{"compound": "U2VSe6", "space_group": "C2/m", "method": "r2SCAN+rVV10", "cell volume V [Å³]": 499.3, "number of formula units Z": 2, "volume per atom [Å³]": 27.74}
{"compound": "BaZrN₂", "space_group": "P4/nmm", "method": "r²SCAN", "cell volume V (8 atoms) [Å³]": 146.1}
{"compound": "MgS", "space_group": "P63mc", "method": "SevenNet-l3i5 (machine-learned potential)", "cell volume V (Z = 4) [Å³]": 185.1}
{"compound": "RbHgI₃", "space_group": "R3̄", "method": "r²SCAN", "cell volume V (hexagonal axes) [Å³]": 1518, "number of formula units Z": 6}
{"compound": "Ba₂P₂Se₆", "space_group": "P2₁/c", "method": "r2SCAN+rVV10", "cell volume V [Å³]": 572.8, "number of atoms in the cell": 20}
{"compound": "Sr₂MoRhO₆", "space_group": "R3̄", "method": "GGA-PBEsol", "cell volume V (hexagonal axes, 30 atoms) [Å³]": 366.4}
{"compound": "trigonal Te", "space_group": "P3121", "method": "PBE+D3(BJ)", "cell volume V [Å³]": 95.34, "number of atoms in the cell": 3}
{"compound": "Ba2CaWO6", "space_group": "C2/m", "method": "CHGNet 0.3.0 (machine-learned potential)", "cell volume V [Å³]": 309.7, "number of formula units Z": 2, "volume per atom [Å³]": 15.49}
{"compound": "Li7B4AsO12", "space_group": "P2", "method": "r²SCAN", "cell volume V [Å³]": 198.0, "number of formula units Z": 1, "volume per atom [Å³]": 8.250}
{"compound": "OsO2", "space_group": "P42/mnm", "method": "GGA-PBE", "cell volume V [Å³]": 64.68, "number of formula units Z": 2}
{"compound": "beta-cristobalite SiO₂", "space_group": "I4̄2d", "method": "r²SCAN", "cell volume V [Å³]": 180.4, "number of atoms in the cell": 12}
{"compound": "RuNiGaAl", "space_group": "Pmmm", "method": "BEEF-vdW", "cell volume V [Å³]": 52.31, "number of formula units Z": 1}
{"compound": "Li₃Ta₃OS₂F₁₂", "space_group": "Cmcm", "method": "r2SCANh", "cell volume V (Z = 4) [Å³]": 1591}
{"compound": "Sc4OsCl4", "space_group": "C2/c", "method": "GGA-PBEsol", "cell volume V [Å³]": 762.1, "number of atoms in the cell": 36, "volume per atom [Å³]": 21.17}
{"compound": "AgAl", "space_group": "R3̄m", "method": "LAK", "cell volume V (hexagonal axes, Z = 3) [Å³]": 104.4}
{"compound": "EuAuP", "space_group": "I4̄m2", "method": "r²SCAN", "cell volume V (12 atoms) [Å³]": 266.7}
{"compound": "InAg₃O₂", "space_group": "Cmme", "method": "r2SCAN+D4", "cell volume V (Z = 4) [Å³]": 431.2}
{"compound": "CsAuSnS3", "space_group": "C2/m", "method": "r2SCAN+rVV10", "cell volume V [Å³]": 725.3, "number of formula units Z": 4}
{"compound": "Ag₂ZnHfTe₄", "space_group": "I4̄2m", "method": "PET-MAD-S 1.6 (machine-learned potential)", "cell volume V (Z = 2) [Å³]": 511.6}
{"compound": "Fe₂(SeO₃)₂(SeO₄)", "space_group": "C2/c", "method": "r2SCAN+U", "cell volume V (60 atoms) [Å³]": 868.8}
{"compound": "LiO2", "space_group": "R-3m", "method": "r2SCAN+rVV10", "cell volume V (hexagonal axes, 9 atoms) [Å³]": 79.92, "volume per atom [Å³]": 8.880}
{"compound": "MgLaZn₂Ga", "space_group": "I4̄m2", "method": "LDA", "cell volume V [Å³]": 198.4, "number of formula units Z": 2, "volume per atom [Å³]": 19.84}
{"compound": "RuIrNiCu", "space_group": "Pmm2", "method": "PET-OMat-S (machine-learned potential)", "cell volume V [Å³]": 51.63, "number of formula units Z": 1}
{"compound": "In₄Al₃Sb₃As₄", "space_group": "R3m", "method": "PET-OMat-S (machine-learned potential)", "cell volume V (hexagonal axes) [Å³]": 1247, "number of atoms in the cell": 42}
{"compound": "WS₂", "space_group": "Cm", "method": "GFN1-xTB (tight binding)", "cell volume V (6 atoms) [Å³]": 101.7}
{"compound": "CaLaAuSi₃", "space_group": "Amm2", "method": "LDA", "cell volume V (Z = 4) [Å³]": 502.4}
{"compound": "Sr₃Pd₂Zn₂P₄", "space_group": "P3̄m1", "method": "r²SCAN", "cell volume V (Z = 1) [Å³]": 235.1}
{"compound": "Ti3NbP5", "space_group": "P21/m", "method": "r2SCAN+rVV10", "cell volume V (72 atoms) [Å³]": 1101, "volume per atom [Å³]": 15.29}
{"compound": "Ge₃Sb₂Se₃Te₃", "space_group": "C2/m", "method": "LDA", "cell volume V [Å³]": 573.6, "number of atoms in the cell": 22}
{"compound": "CoPd3Ni3", "space_group": "Imm2", "method": "PET-OMat-S (machine-learned potential)", "cell volume V [Å³]": 180.4, "number of atoms in the cell": 14}
{"compound": "fluorite-type LuH₂", "space_group": "Fm3̄m", "method": "GGA-PBEsol", "cell volume V (Z = 4) [Å³]": 122.2}
{"compound": "Ba₂AlTaO₆", "space_group": "P4/mmm", "method": "GGA-PBEsol", "cell volume V (Z = 1) [Å³]": 127.1}